| formula | space group | functional | result |
|---|---|---|---|
| Pt3AlPb2I2 | Imm2 | LDA | unit-cell volume 395.7 Å³; number of atoms in the cell 16 |
| WAu3 | Pmmm | SG4 | unit-cell volume (4 atoms) 65.94 Å³ |